Calculated properties

ordered Mg0.5Hg0.5SiP2 (space group I-4, no. 82) was studied in r2SCAN, where its band gap's slope at 300 K equals -0.52 meV/K, its band gap's zero point shift equals -103 meV, its band gap's shift at 300 K equals -205 meV, its band gap's change from 0 to 300 K equals -102 meV and its mean electronic permittivity equals 9.70. ordered Ga0.5Al0.5Te (space group P-6m2, no. 187) was studied in HSE06+SOC, where its undoped Seebeck coefficient (600 K) equals 71 μV/K. Within r2SCAN, CaSnTeO6 (space group P-31c) is found to have an electrons per atom (filled shells, Sn 5s) of 0.7, a band centre from the valence band top (filled shells, Sn 5s) of -5.94 eV, an electrons per atom (filled shells, Sn 5p) of 0.9, a band centre from the valence band top (filled shells, Sn 5p) of -3.48 eV, an electrons per atom (filled shells, Te 5s) of 0.7 and a band centre from the valence band top (filled shells, Te 5s) of -8.95 eV. ordered Ba0.25Ca0.75Se (space group P6_3/mmc, no. 194) was studied in r2SCAN+rVV10, where its electron density of states mass equals 1.3 m_e, its effective density of conduction states at 300 K equals 3.7e+19 per cm³, its distance to the next conduction band equals 0.00 eV, its hole mass equals 0.54 m_e, its hole density of states mass equals 0.63 m_e and its effective density of valence states at 300 K equals 1.3e+19 per cm³. Within HSE06, the XPS O 1s signal of BaGeO3 (space group P2_12_12_1, no. 19) is found to have a binding energy from the valence band top of 526.72 eV. BiLiF6 (space group R-3, no. 148) (T/K = 300) was studied in r2SCAN, where its lattice thermal conductivity within one 100 nm grain (a) equals 1.5 W/(m K), its lattice thermal conductivity within one 100 nm grain (b) equals 1.5 W/(m K) and its lattice thermal conductivity within one 100 nm grain (c) equals 1.6 W/(m K). Within r2SCAN+U, Fe3Co5Li8O16 (space group P2/m, no. 10) is found to have a density of 4.72 g/cm³. Within r2SCAN+SOC, N6H15Ta2Cl7 (space group Cmcm, no. 63) is found to have a r2SCAN gap with the coupling of 2.51 eV. PaCs3Cl7 (space group Cm, no. 8) was studied in r2SCAN+rVV10, where its other spins edge below the valence band top equals 2.23 eV and its other spins edge above the conduction band bottom equals 0.46 eV. The (100) surface of MgCaP2O7 (space group P-1, no. 2) (O termination above O, from the bulk band edges) was studied in r2SCAN, where its surface electron affinity equals 2.36 eV. Rb2SiSeS2 (space group C2/m, no. 12) was studied in r2SCAN+rVV10, where its field gradient Vzz (Si) equals -3.39 ×10²¹ V/m², its field gradient's asymmetry (Si) equals 0.74, its field gradient Vzz (Se) equals 30.2 ×10²¹ V/m² and its field gradient's asymmetry (Se) equals 0.10. RuCaSb2 (space group P4/nmm, no. 129) was studied in r2SCAN, where its width of hyperbolic range equals 0.30 eV and its mean interband ε2 from 800 to 2500 nm equals 21. La4BaSe5 (space group C2/m, no. 12) was studied in r2SCAN+rVV10, where its shear modulus equals 34.2 GPa, its Young's modulus equals 87.7 GPa, its Poisson ratio equals 0.28, its density equals 6.16 g/cm³, its hydrostatic bulk modulus equals 67.1 GPa and its universal anisotropy index equals 2.6. Al2SiO5 (space group I4_1/amd, no. 141) was studied in DD-r2SCANH, where its excess of the least direct gap over the band gap by DD-r2SCANH equals 0.07 eV. cubic Sc3InN(110) on an orthorhombic YBO3(100) substrate was studied in r2SCAN+rVV10 (remark: this method failed a lab check: work of separation), where its work of separation equals 2.30 J/m². Within r2SCAN+rVV10 with HSE06 band edges, the tetragonal TbPO4(110)/monoclinic ScAl3N4(010) [wurtzite (11-20)] interface (remark: 4f levels left out) is found to have a valence offset (film less substrate) of -3.12 eV and a conduction offset (film less substrate) of -0.251 eV.